DFT (PBEsol) gives HgMg2CdTe4 [#8] a volume of the conventional unit cell of 542.3 Å³ and a number of formula units Z of 2.
DFT (PBEsol) gives In4AlP5 [#160] a volume of the conventional unit cell (hexagonal axes) of 730.3 Å³ and a number of formula units Z of 3.
r2SCAN meta-GGA gives Mg7Ag [#12] a volume of the conventional unit cell of 338.6 Å³ and a number of atoms in the cell of 16.
SOGGA gives In2S3 [#11] a volume of the conventional unit cell of 227.5 Å³, a number of formula units Z of 2 and a volume per atom of 22.75 Å³.
DFT (PBEsol) predicts that MgZn4Se5 [I-4] has a volume of the conventional unit cell of 461.6 Å³ and a number of formula units Z of 2.
MACE-MPA-0 (machine-learned potential) predicts that Ru2C [#58] (remark: doubtful: it relaxed to a cell whose proportions differ from the given one's by over 8%) has a volume of the conventional unit cell of 68.93 Å³, a number of atoms in the cell of 6 and a volume per atom of 11.49 Å³.
r2SCAN meta-GGA predicts that SrCuMnF7 [#15] has a volume of the conventional unit cell (40 atoms) of 573.2 Å³.
MACE-MPA-0 (machine-learned potential) gives Si2N2O [Cc] a volume of the conventional unit cell (20 atoms) of 230.8 Å³.
DFT (PBE) predicts that SrTiO3 [R3m] has a volume of the conventional unit cell (hexagonal axes) of 186.4 Å³ and a number of formula units Z of 3.
r2SCAN meta-GGA predicts that K2MgCl4 [#139] has a volume of the conventional unit cell of 380.4 Å³, a number of formula units Z of 2 and a volume per atom of 27.17 Å³.
r2SCAN meta-GGA gives HfFeIr6 [#225] (remark: not the ground state) a volume of the conventional unit cell (32 atoms) of 470.0 Å³.
r2SCAN meta-GGA gives HfO2 [P42/nmc] a volume of the conventional unit cell of 66.54 Å³ and a number of atoms in the cell of 6.
r2SCAN+U+rVV10 gives Cu14MgO16 [#2] a volume of the conventional unit cell of 313.4 Å³ and a number of atoms in the cell of 31.
sX-LDA predicts that Xe [#194] has a volume of the conventional unit cell (2 atoms) of 104.3 Å³.
r2SCAN+rVV10 predicts that Sn2Te3 [#62] has a volume of the conventional unit cell (20 atoms) of 656.6 Å³.
SevenNet-l3i5 (machine-learned potential) gives In5PAs4 [#160] a volume of the conventional unit cell (hexagonal axes) of 870.5 Å³ and a number of formula units Z of 3.